Q: What does r²SCAN give for Hf$_{3}$TaN [Pmn2$_{1}$, orthorhombic]?
A: The nearest neighbours (Ta–N) is 2.15 Å and the nearest neighbours (Hf–N) is 2.22 Å.

Task: estimate the r²SCAN result for CaMgAu2Zn2 [P-3m1].
Answer: wavelength (dip in reflectance) 450 nm and reflectance (dip in reflectance) 39 %

Q: What does r²SCAN give for the 193Ir Mössbauer spectrum of SrRhIrSi$_{2}$ [I$\bar{4}$m2, tetragonal]?
A: The isomer shift against Ir metal (Ir) is 0.02 mm/s.

Task: estimate the r2SCAN+rVV10 result for ordered AuTe₀.₅Se₀.₅ [Cm, no. 8].
Answer: states at the Fermi level 0.16 per eV per atom